Simulation summary

InNbO₄ (space group C2, #5) by r2SCAN -> conventional cell volume (Z = 8) 583.9 Å³, volume per atom 12.16 Å³
ZrSn₂Se₆ (space group R3̄, #148) by r2SCAN+D3(BJ) -> conventional cell volume (hexagonal axes) 714.9 Å³, number of atoms in the cell 27, volume per atom 26.48 Å³
In5GaP5As (space group P3m1) by PET-OMAD-S (machine-learned potential) -> conventional cell volume 299.7 Å³, number of atoms in the cell 12
CdYPd₅AsP (space group P4mm, #99) by MACE-MPA-0 (machine-learned potential) -> conventional cell volume (Z = 1) 152.6 Å³, volume per atom 16.95 Å³
SnPtS₄ (space group C2/m, #12) by PET-OMat-S+D3(BJ) (machine-learned potential) -> conventional cell volume (Z = 4) 497.9 Å³
ordered Cd₀.₅Zn₀.₅S (space group P3m1, #156) by PBE -> conventional cell volume 92.24 Å³, number of atoms in the cell 4, volume per atom 23.06 Å³
CuGe₂O₅ (space group P2₁/m, #11) by r2SCAN+U+rVV10 -> conventional cell volume (Z = 2) 197.6 Å³
Ba₂Au₇Ga₂ (space group C2/m, #12) by r2SCAN -> conventional cell volume 541.6 Å³, number of formula units Z 2
CdGe₃Se₂Te₂ (space group R3m, #160) by SevenNet-0 (machine-learned potential) -> conventional cell volume (hexagonal axes, Z = 3) 630.9 Å³, volume per atom 26.29 Å³
Au3PS4 (space group P-43m) by GAM -> conventional cell volume 183.0 Å³, number of formula units Z 1, volume per atom 22.87 Å³
LiAuH₂ (space group R3̄m, #166) by r2SCAN -> conventional cell volume (hexagonal axes, 12 atoms) 128.4 Å³
ZrS₂ (space group P4₂/nmc, #137) by PET-MAD-S 1.6 (machine-learned potential) -> conventional cell volume 126.7 Å³, number of formula units Z 2